{"formula": "SnGeS2", "sg": "Pmc21", "case": "hole transport", "xc": "r2SCAN with spin–orbit coupling", "remark": "The undoped crystal's own electrons and holes change the coefficient by 10 μV/K or more up to 10¹⁸ per cm³ at 900 K, and the second set's often at heavier doping and lower temperature too. Those values hang on the gap, and on giving electrons and holes the same relaxation time. r2SCAN usually makes a gap too narrow. HSE06 gives these bands a gap of 1.28 eV", "thermopower S with 1e+18 carriers/cm³ at 600 K [uV/K]": 572, "thermopower S with 1e+19 carriers/cm³ at 600 K [uV/K]": 378, "thermopower S with 1e+20 carriers/cm³ at 600 K [uV/K]": 212, "thermopower S with 1e+21 carriers/cm³ at 600 K [uV/K]": 111}
{"formula": "C17H14N2O", "sg": "P-1", "xc": "HSE", "calculated minimum direct band gap [eV]": 4.13, "calculated SOC-corrected band gap [eV]": 4.10}
{"formula": "tetragonal bismuth chloride oxide", "sg": "P4/nmm", "case": "vanadium atom occupying a Bi lattice site", "xc": "HSE", "remark": "further charges may be stable", "(2+/1+) defect level above the top of the valence band [eV]": 0.93, "(2+/1+) defect level below the bottom of the conduction band [eV]": 2.65, "(1+/0) defect level above the top of the valence band [eV]": 1.40, "(1+/0) defect level below the bottom of the conduction band [eV]": 2.18, "(0/1−) defect level above the top of the valence band [eV]": 3.10, "(0/1−) defect level below the bottom of the conduction band [eV]": 0.48}
{"formula": "TlLaS2 (thallium lanthanum sulfide)", "sg": "R-3m", "xc": "r2SCAN+rVV10", "shear modulus μ [GPa]": 23, "Young modulus [GPa]": 60}
{"formula": "Rh(111) [Fm-3m]/HfS2(0001) [P-3m1] junction", "xc": "r2SCAN+rVV10", "shortest distance across the interface [angstrom]": 2.23, "interfacial dipole energy [eV]": -0.13}
{"formula": "Ba3Gd4O9 (barium gadolinium oxide)", "sg": "R32", "xc": "r²SCAN", "magnetic moment per atom [Bohr magnetons per atom]": 0.00}
{"formula": "Sr4BiNTe", "sg": "I4mm", "xc": "r2SCAN with spin–orbit coupling", "SOC-corrected r2SCAN band gap [eV]": 0.72}
{"formula": "YRhPdAu", "sg": "Pmmm", "xc": "r²SCAN", "product of resistivity and electron mean free path along the least favourable axis [×10⁻¹⁶ Ω m²]": 15.2}
{"formula": "Pb(111) on HfO2(100) (polar orthorhombic hafnia structure)", "xc": "r2SCAN+rVV10 with HSE06 band edges", "n-SBH [eV]": 1.62}
{"formula": "HoAsS", "sg": "Pnma", "case": "600 K", "xc": "r²SCAN", "median free path of the heat carriers [nm]": 11, "median group speed of heat-conducting phonon modes [km s⁻¹]": 2.2, "κ-weighted median phonon relaxation time [ps]": 5.2}
{"formula": "tin disulfide", "sg": "R-3m", "case": "Ir atom occupying a Sn lattice site (site 1 of 2), 1 out of 12", "xc": "r2SCAN+D3(BJ)", "calculated maximum bandgap in the neighbourhood of the Fermi energy [eV]": 1.179, "calculated E_gap (HOMO-LUMO) [eV]": 0.083, "expt.": "undoped SnS2 (hexagonal, P-3m1): band gap 2.22 eV (300 K)"}
{"formula": "PdIn2Sn2 intermetallic", "sg": "I41/amd", "xc": "r²SCAN", "first-neighbor distance r(Pd–In) [angstrom]": 2.75, "first-neighbor distance r(Pd–Sn) [angstrom]": 2.93}
{"formula": "Ag2In2TeSe3", "sg": "C2", "case": "at 300 K", "xc": "r2SCAN+rVV10", "cutoff frequency for 50% of the phonon heat transport in 100 nm grains [1/cm]": 34, "cutoff frequency for 90% of the phonon heat transport in 100 nm grains [1/cm]": 88}
{"formula": "WMo3Te4Se4", "sg": "P3m1", "xc": "r2SCAN+rVV10", "number of electrons in occupied 5d states per W atom": 4.9, "tungsten 5d band centre (filled states only, valence band top at zero) [eV]": -3.27, "number of electrons in occupied 4d states per Mo atom": 5.4, "molybdenum 4d band centre (filled states only, valence band top at zero) [eV]": -2.56, "number of electrons in occupied 5s states per Te atom": 1.8, "tellurium 5s band centre (filled states only, valence band top at zero) [eV]": -11.29}
{"formula": "K2SnTe3 (potassium tin telluride)", "sg": "Cmce", "xc": "r2SCAN+rVV10 shifted to the HSE06 gap", "static index of refraction (electronic only)": 2.70, "optical permittivity ε_opt": 7.27, "refractive index n (λ = 589 nm)": 3.71, "zero-frequency electronic birefringence Δn(0)": 0.239, "birefringence at 589 nm": 0.250, "lowest photon energy with direct absorption coefficient α_dir ≥ 1 μm⁻¹ [eV]": 2.06}
{"formula": "La2Rh3Sn5 intermetallic", "sg": "Cmc21", "xc": "r²SCAN", "product of resistivity and electron mean free path along the least favourable axis [×10⁻¹⁶ Ω m²]": 77.7}